Co2Ta9Se6 [P-62m]
functional: r²SCAN
net moment: 0.00 μB per atom

tetragonal Mn2PtNiN [P4/mmm, #123], 10 GPa
functional: LDA
net moment: 1.23 μB per atom

cubic Mg3VS4 [Pm-3m, #221]
functional: r2SCAN+rVV10
net moment: 0.00 μB per atom

rhombohedral LiLa2FeO6 [R-3, #148]
functional: HLE17
remark: not the ground state
net moment: 0.30 μB per atom

tetragonal W2CoSn [P4/nmm, #129]
functional: r²SCAN
net moment: 0.38 μB per atom

RhAu [Fddd]
functional: PBEsol
net moment: 0.41 μB per atom

rhombohedral Zr3Pt2N2 [R-3m, #166]
functional: r²SCAN
net moment: 0.12 μB per atom

cubic NiPSe [P2_13, #198]
functional: r²SCAN
net moment: 0.00 μB per atom

rhombohedral Y3VCo8 [R3m, #160]
functional: PBEsol
remark: doubtful
net moment: 0.43 μB per atom

MnCrB4 [P6/mmm], 2 + 2 superlattice
functional: LDA
net moment: 0.24 μB per atom

ScTiCu4 [P4/mmm]
functional: r²SCAN
net moment: 0.00 μB per atom

SrMnSb2 [P4/nmm]
functional: r²SCAN
net moment: 0.00 μB per atom

Cu2ZnSnSeS3 [P1]
functional: HSE06
net moment: 0.00 μB per atom

V3Pd2Pt3 [Immm]
functional: r²SCAN
net moment: 0.00 μB per atom

monoclinic TiO(SO4) [C2/c, #15]
functional: r²SCAN
net moment: 0.00 μB per atom

rhombohedral HfNbMoS6 [R3, #146]
functional: r2SCAN+rVV10
remark: not the ground state
net moment: 0.31 μB per atom

tetragonal LaB2C2 [P4/mbm, #127]
functional: PBEsol
net moment: 0.00 μB per atom

orthorhombic Ta3Nb2Fe [Cmmm, #65], antiferromagnetic order between adjacent (001) planes
functional: HSE06
net moment: 0.00 μB per atom

tetragonal Sc2O [I4_1/amd, #141]
functional: r2SCAN+rVV10
net moment: 0.00 μB per atom

tetragonal ScCoNiGe2 [I-4m2, #119], (100) surface, film thickness 7.6 Å
functional: PBEsol
net moment: 0.00 μB per atom

monoclinic CsAgMnTe3 [P2_1/m, #11]
functional: r2SCAN+rVV10
net moment: 0.52 μB per atom

triclinic SrCo(CO3)2 [P-1, #2]
functional: r2SCAN+U
net moment: 0.00 μB per atom

monoclinic C14H24N2NiO15P4 [C2/c, #15], 4 GPa
functional: rVV10
net moment: 0.03 μB per atom

Tl3V2F7 [I4/mmm]
functional: r2SCAN+U
net moment: 0.00 μB per atom